DFT results

With LDA, we obtain for Ba$_{2}$HgMoO$_{6}$ in Fm$\bar{3}$m, No. 225 (remark: without LO-TO splitting) an ω$_{max}$(Γ) of 825 1/cm. Calculations on As$_{2}$SO$_{2}$ in P1, No. 1 with SevenNet-l3i5+D3(BJ) (machine-learned potential) yield a volume per atom of 19.1 A^3/atom. With r2SCAN+U, we obtain for Ba$_{2}$UVO$_{6}$ in R$\bar{3}$m, No. 166 a magnetization M of 0.30 μB per atom. With r2SCAN+rVV10, we obtain for difluorochloronium tetrafluoroborate in P2$_{1}$/c, No. 14 a shear modulus of elasticity of 8.4 GPa, a Young's modulus (Y) of 21.4 GPa, a transverse contraction ratio of 0.28, a mass per unit volume of 2.58 g/cm³, a bulk modulus (K) of 16.1 GPa and a universal anisotropy index A^U of 1.2. Calculations on Y$_{4}$RhPd$_{2}$ in R$\bar{3}$m, No. 166 with r2SCAN yield a density of states at the Fermi level of 0.53 per eV per atom. With HSE06, we obtain for CsF·2H$_{2}$O in Pmc2$_{1}$, No. 26 a calculated smallest direct band-gap energy E$_{g}$,dir of 7.22 eV and a calculated band gap with SOC of 7.13 eV. Calculations on SrYCuTeS2 in Cmcm with HSE06 with spin–orbit coupling yield an intrinsic σ/τ at 900 K of 0.0013 ×10¹⁸ per Ω m s. Calculations on Rb$_{3}$K$_{2}$AgSb$_{2}$ in R$\bar{3}$m, No. 166 with r2SCAN (remark: doubtful) yield a hole effective mass (harmonic mean over directions) of 1.060 m_e. Calculations on SrPt2Zn in R-3m with r2SCAN yield a calculated E$_{g}$ of 0.00 eV. Calculations on uranium nitride chloride in P4/nmm, No. 129 with r2SCAN+U and PBEsol+U yield a highest LO frequency of the IR-active modes of 618 1/cm. With r2SCAN, we obtain for NaBa$_{3}$RuO$_{6}$ in R$\bar{3}$c, No. 167 (T = 600 K) a lattice contribution to the thermal conductivity along a within one grain of size 100 nm of 1.6 W/m·K, an intragranular κ$_{lat}$ along the b axis (grain size 100 nm) of 1.6 W/m·K and a lattice contribution to the thermal conductivity along c within one grain of size 100 nm of 1.8 W/m·K. With r2SCAN, we obtain for MnCo3Zn in Cmcm a magnetization M of 1.61 μB per atom.